{"compound": "Rb2Tl2Se3", "space_group": "C2/m", "method": "HSE06", "calculated least direct gap [eV]": 1.01, "calculated band gap with spin-orbit coupling [eV]": 0.66, "calculated least direct gap with spin-orbit coupling [eV]": 0.99}
{"compound": "platinic sulfate", "space_group": "No. 12", "system": "calculated at 300 K", "method": "r2SCAN+rVV10", "isochoric heat capacity [MJ/(m³ K)]": 2.03}
{"compound": "YPd2GeSi", "space_group": "I4mm", "system": "(103) surface, ending in Pd over Ge", "method": "r2SCAN", "work function [eV]": 4.13}
{"compound": "Fe4Pd2PtRh2", "space_group": "No. 12", "method": "r2SCAN with spin–orbit coupling", "magnetic anisotropy constant [MJ/m³]": 1.71, "magnetic anisotropy energy [meV per magnetic atom]": 0.33, "magnetic anisotropy field [T]": 2.9, "magnetic hardness parameter": 1.00, "bound on the energy product [kJ/m³]": 425, "spin magnetisation [T]": 1.46}
{"compound": "ScNb2O6", "space_group": "P21/c", "system": "(11-1) surface, ending in 3 O over Sc2Nb4O6", "method": "r2SCAN", "work function [eV]": 4.41}
{"compound": "CdK4O12Pu3", "space_group": "No. 229", "method": "r2SCAN+U", "sizes of spin moments (with spin-orbit coupling, Pu) [μB]": 1.81, "net spin moment (with spin-orbit coupling) [μB per formula unit]": 5.66}
{"compound": "PtSbYb", "space_group": "No. 216", "method": "r2SCAN", "states at the Fermi level [per eV per atom]": 1.65}
{"compound": "Ba2Ge12O27Sr", "space_group": "No. 5", "method": "r2SCAN", "elastic constant (C11) [GPa]": 152, "elastic constant (C12) [GPa]": 68.9, "elastic constant (C13) [GPa]": 65.8, "elastic constant (C22) [GPa]": 153, "elastic constant (C23) [GPa]": 64.2, "elastic constant (C33) [GPa]": 191}
{"compound": "cadmium(II) selenide", "space_group": "No. 160", "system": "n-type conduction", "method": "HSE06 with spin–orbit coupling", "Seebeck coefficient at 900 K (doping 1e+18 per cm³) [μV/K]": -365, "Seebeck coefficient at 900 K (doping 1e+19 per cm³) [μV/K]": -182, "Seebeck coefficient at 900 K (doping 1e+20 per cm³) [μV/K]": -61}
{"compound": "S27Sb17", "space_group": "No. 1", "system": "(001) slab, top layer 2 S (out of 3 S), then 3 Sb", "method": "r2SCAN+rVV10", "work function [eV]": 5.08}
{"compound": "Y3PdZn2", "space_group": "P4/mmm", "method": "r2SCAN", "volume [Å³ per atom]": 22.2}
{"compound": "anorpiment (diarsenic trisulfide)", "system": "external pressure of 1 GPa", "method": "rev-vdW-DF2", "onset of strong absorption (10 per μm) [eV]": 2.204, "reflectance at 589 nm [%]": 35.51, "refractive index at 589 nm": 3.925, "extinction coefficient at 589 nm": 0.304, "refractive index at 193 nm": 1.497, "extinction coefficient at 193 nm": 1.999, "measured": "As2S3 (amorphous, glass) at ambient pressure: refractive index 2.6869 (at 560 nm)"}
{"compound": "La2Rh4AuGe3", "space_group": "P-4m2", "method": "r2SCAN", "volume [Å³ per atom]": 19.0}
{"compound": "InCrO2", "space_group": "R-3m", "system": "+1.5% biaxial strain in the (11-20) plane", "method": "PBEsol", "lowest optical phonon at the zone centre (negative if imaginary) [cm⁻¹]": 60.47}
{"compound": "Mn2O7Si2", "space_group": "No. 63", "method": "r2SCAN+U", "Curie Weiss temperature [K]": 57}
{"compound": "CY5", "space_group": "No. 166", "system": "neutral Y vacancy (site 3 of 3), 24-atom simulation cell", "method": "r2SCAN+D3(BJ)+SOC", "density of states within about 0.4 eV of the Fermi level [states/eV per atom]": 1.215}